formula & space group & functional & average interband dielectric loss factor ε″ over the 800–2500 nm band \\
\hline
InLa2Pd3Si4 & P-4m2 & r2SCAN meta-GGA & 23 \\
MnPTa & P-62m & r2SCAN meta-GGA & 44 \\
Ga3Hf3NiRh2 & P-62m & r2SCAN meta-GGA & 25 \\
NbRuTa & P3m1 & r2SCAN meta-GGA & 37 \\